Computed values

| compound | space group | theory | result |
|---|---|---|---|
| Li12Mn2O9 | P1 | r2SCAN+U shifted to the HSE06 gap | calculated absorption onset relative to the band gap 0.08 eV; direct absorption onset at α = 10 μm⁻¹ 4.75 eV; absorption coefficient at 589 nm from direct transitions 0.00 per μm; η_max of an ideal 0.5 μm thick solar cell (direct transitions only) 8.8 % |
| C4H3Cl4O4Rb | P-1 | r2SCAN+rVV10 and r2SCAN | Fröhlich polaron constant α of conduction electrons 6.24; Frohlich coupling strength for holes 6.73; effective longitudinal optical phonon frequency 46 meV |
| MoSi2C3 | I-4m2 | GGA-PBEsol | lowest ω_opt(Γ) (< 0 if imaginary) 160.6 1/cm |
| Pt2CoGe | Fmmm | r²SCAN | partial DOS of Pt 5d states at E_F per eV and Pt atom 0.12; partial DOS of Co 3d states at E_F per eV and Co atom 0.47; partial DOS of Ge 4s states at E_F per eV and Ge atom 0.018; partial DOS of Ge 4p states at E_F per eV and Ge atom 0.078 |